Within Boltzmann equation in PET-MAD, on a structure that the potential relaxed and DFT didn't, anatase-type ZrO2 (temperature: 600) is found to have a Tr(κL)/3 at 600 K (BTE, ML interatomic potential) of 4.68 W/mK, a phonon thermal conductivity in the direction of highest conductivity at 600 K from Boltzmann transport calculations with an ML potential of 5.47 W/mK, a min. principal κL (600 K, BTE, MLIP) of 3.10 W/mK, an anisotropy factor κ_lat(max)/κ_lat(min) at T = 600 K from the BTE with MLIP force constants of 1.76, a κL,avg (600 K, isotopically pure, BTE, MLIP) of 4.69 W/mK and a MLIP-BTE average phonon linewidth normalized by frequency at 600 K of 6.2 %.
Within Boltzmann equation in PET-MAD, on a structure that the potential relaxed and DFT didn't, CaTiO3 (#161) (temperature: 600) is found to have a Tr(κL)/3 at 600 K (BTE, ML interatomic potential) of 3.33 W/mK, a phonon thermal conductivity in the direction of highest conductivity at 600 K from Boltzmann transport calculations with an ML potential of 3.44 W/mK, a min. principal κL (600 K, BTE, MLIP) of 3.10 W/mK, an anisotropy factor κ_lat(max)/κ_lat(min) at T = 600 K from the BTE with MLIP force constants of 1.11, a κL,avg (600 K, isotopically pure, BTE, MLIP) of 3.33 W/mK and a MLIP-BTE average phonon linewidth normalized by frequency at 600 K of 7.5 %.